Crystal  Space group  Theory  Result
C12H14CaN2O8  C2/m  r²SCAN+rVV10  E_exf 38.6 meV/Å²; per-atom exfoliation energy 44 meV per atom; IE (monolayer) 4.80 eV; monolayer electron affinity 1.66 eV
uranyl metaborate  C2/c  r²SCAN+rVV10  electron effective mass along b 11 mₑ